At the r²SCAN+D3(BJ) level, CdZnTe2 [P3m1] shows a cell volume of 124.1 Å³, a number of formula units Z of 1 and a volume per atom of 31.03 Å³.
At the r²SCAN level, Au2HfO5 [P-1] shows a cell volume (16 atoms) of 210.1 Å³.